DFT results

When Mg9Cu2Al3Si7 (P-6) is calculated with DFT-r2SCAN, the interband ε2 (3 eV) is 33 and the interband ε2 (5 eV) is 6.3.